Computed values

DFT-r2SCAN gives Rb2GeTeO6 (R3) a volume of 15.5 Å³ per atom.
DFT-HSE06 predicts that SnCd₃Pb₂S₆ (P3m1, #156) (in the Pb₂Cd₃SnSe₆ lattice) (remark: doubtful: a control may not isolate what it is meant to, or may not be quite as described) has an onset of strong absorption (10 per μm) of 2.131 eV, a reflectance at 589 nm of 35.72 %, a refractive index at 589 nm of 3.923, an extinction coefficient at 589 nm of 0.417, a refractive index at 193 nm of 1.258 and an extinction coefficient at 193 nm of 1.676.